Computed values

Sc2HfN3 [C2/m, No. 12] / r2SCAN / magnetic moment per formula unit 0.00 μB
Pt7IrO15F [P32, No. 145] / B3LYP / magnetic moment per formula unit 0.00 μB
CaPt6O8 [Pm-3, No. 200] / SCAN / magnetic moment per formula unit 0.00 μB
AlV4S8 [F-43m] / HSE06 / magnetic moment per formula unit 7.00 μB
SbBrF2 [Pca21] / r2SCAN / magnetic moment per formula unit 0.00 μB
NaNi2Ga [Fm-3m, No. 225] / r2SCAN / magnetic moment per formula unit 0.37 μB
LiCu2VO3 [Pnnm, No. 58] / PBE+U / magnetic moment per formula unit 0.00 μB
BaRuHgGe [P4/nmm, No. 129] / PBEsol / magnetic moment per formula unit 0.00 μB
RbScZr2O2N2 [R3m, No. 160] / r2SCAN / magnetic moment per formula unit 0.00 μB
Cu4Fe2O5 [I-42d, No. 122] / r²SCAN+U / magnetic moment per formula unit 0.00 μB
Na2AlF5 [Cmcm, No. 63] / r2SCAN / magnetic moment per formula unit 0.00 μB
Zn8In3Ga5O20 [P1, No. 1] / r2SCAN / magnetic moment per formula unit 0.00 μB
MoAl4C3 [P63/mmc, No. 194] / r2SCAN / magnetic moment per formula unit 0.00 μB
V5MoCr6 [Cmmm, No. 65] / r2SCAN / magnetic moment per formula unit 3.35 μB
Ba2PtTiO6 [Fm-3m, No. 225] / r2SCAN / magnetic moment per formula unit 0.00 μB
Ba2CdGe3 [C2/m, No. 12] / r2SCAN / magnetic moment per formula unit 0.00 μB
Co2NiIn [I4/mmm, No. 139] / TPSS (remark: another spin order may be lower) / magnetic moment per formula unit 3.16 μB
Hf2MnZn3 [R-3m, No. 166] / r2SCAN / magnetic moment per formula unit 0.76 μB
Ni4MnVO8 [Imm2, No. 44] / r2SCAN (remark: another spin order may be lower) / magnetic moment per formula unit 4.00 μB
MnCoFe6Pt2Ni6 [Cm] / SOGGA11 (remark: another spin order may be lower) / magnetic moment per formula unit 23.27 μB
La16TbIr15O48 [P-1, No. 2] / r2SCAN (remark: 4f moments left out) / magnetic moment per formula unit 0.00 μB
YScMg6 [P4/mmm, No. 123] / r2SCAN / magnetic moment per formula unit 0.00 μB
CrRhPt4 [Cm, No. 8] / r2SCAN (remark: another spin order may be lower) / magnetic moment per formula unit 2.66 μB
Nb2Se3 [P21/m, No. 11] / r²SCAN+rVV10 / magnetic moment per formula unit 0.00 μB